* Al2CTe (I-42d): r2SCAN+rVV10 average volume per atom 18.5 Å^3/atom
* Na2Li2B2O5 (Cmcm): r²SCAN magnetization M 0.00 μ_B/atom
* As1 Cu1 Ge1 Zr1 (P4/nmm, #129): phonons alone in PBEsol, at 300 K electron mean free path λ (300 K) 22.5 nm
* TaAl$_3$ (tantalum trialuminide) (P4/mmm, #123): GGA-PBE density of states within about 0.2 eV of the Fermi energy 0.403 states/eV per atom, average band velocity magnitude at E$_F$ 5.984 10⁵ m/s
* K3AuO (Pm-3m): r2SCAN+rVV10 D$_{calc}$ 3.95 g/cm³, cohesion energy 2.69 eV atom⁻¹
* Hg1 Li2 Sn1 (Fm-3m, #225): isotropic Eliashberg theory in PBEsol isotropic Eliashberg T$_c$ 3.4 K
* ordered Mg$_{0.5}$Zn$_{0.5}$Te (P3m1, #156), (0001)-plane biaxial strain: -1.6%: PBE+D3(BJ) calculated smallest direct gap 1.454 eV
* Na2MnBr4 (Cmmm): r2SCAN+U+rVV10 D$_{calc}$ 3.60 g/cm³, ΔE vs. competing phases 10 meV/atom